Q: What does r²SCAN give for the point defect Cd(Zn)⁰ (site 3 of 3) in cadmium zinc selenide (Cd5Zn3Se8) (space group P3m1) (relative to the pure elements, supercell of 48 atoms)?
A: The formation energy E_f is 0.0 eV.

Task: estimate the r²SCAN result for CIn2NZr4 (space group P-3m1).
Answer: average Bader volume of Zr 14.8 Å3, average Bader volume of In 28.6 Å3, average Bader volume of C 14.7 Å3 and average Bader volume of N 12.8 Å3